Calculated properties

## Na2Tl2B10O17 in C2/c
DFT (r2SCAN) results
elastic stiffness constant C46: -11.7 GPa

## Sc3Mg2Cu2 in Cmmm
DFT (r2SCAN) results
elastic stiffness constant C11: 81.7 GPa
elastic stiffness constant C12: 58.9 GPa
elastic stiffness constant C13: 59.8 GPa
elastic stiffness constant C22: 96.3 GPa
elastic stiffness constant C23: 30.2 GPa
elastic stiffness constant C33: 81.9 GPa

## α-sodium dodecahydrododecaborate
DFT (r2SCAN) results
elastic stiffness constant C46: -0.5 GPa

## HfFeCoB2 in I-4m2
DFT (r2SCAN) results
elastic stiffness constant C11: 366 GPa
elastic stiffness constant C12: 203 GPa
elastic stiffness constant C13: 106 GPa
elastic stiffness constant C33: 397 GPa
elastic stiffness constant C44: 170 GPa
elastic stiffness constant C66: 184 GPa

## Ba3SrMg in C2/m
DFT (r2SCAN) results
elastic stiffness constant C46: -0.5 GPa

## GaCr2Ti2S8 in Imm2
DFT (r2SCAN) results
elastic stiffness constant C11: 127 GPa
elastic stiffness constant C12: 34.1 GPa
elastic stiffness constant C13: 49.5 GPa
elastic stiffness constant C22: 134 GPa
elastic stiffness constant C23: 48.0 GPa
elastic stiffness constant C33: 107 GPa

## ZnNiPt2O6 in Cmmm
r²SCAN+U results
elastic stiffness constant C44: 22.4 GPa
elastic stiffness constant C55: 64.8 GPa
elastic stiffness constant C66: 110 GPa

## Cu8Si in I4/mmm
DFT (r2SCAN) results
elastic stiffness constant C11: 276 GPa
elastic stiffness constant C12: 81.1 GPa
elastic stiffness constant C13: 142 GPa
elastic stiffness constant C33: 208 GPa
elastic stiffness constant C44: 85.0 GPa
elastic stiffness constant C66: 18.7 GPa

## BaSr2Bi2 in P-3m1
r²SCAN+rVV10 results
elastic stiffness constant C11: 48.2 GPa
elastic stiffness constant C12: 21.8 GPa
elastic stiffness constant C13: 21.5 GPa
elastic stiffness constant C33: 21.5 GPa
elastic stiffness constant C44: 21.4 GPa
elastic stiffness constant C14: -1.3 GPa

## zinc monoxide (ZnO) in P6_3mc
DFT (r2SCAN) results
elastic stiffness constant C11: 210 GPa
elastic stiffness constant C12: 133 GPa
elastic stiffness constant C13: 110 GPa
elastic stiffness constant C33: 231 GPa
elastic stiffness constant C44: 36.4 GPa

## C4H14CoN2O6P2 in C2/c
r²SCAN+rVV10 results
elastic stiffness constant C46: -2.4 GPa

## KYSiS4 in P2_1
DFT (r2SCAN) results
elastic stiffness constant C11: 77.2 GPa
elastic stiffness constant C12: 14.8 GPa
elastic stiffness constant C13: 12.3 GPa
elastic stiffness constant C22: 70.4 GPa
elastic stiffness constant C23: 9.1 GPa
elastic stiffness constant C33: 40.0 GPa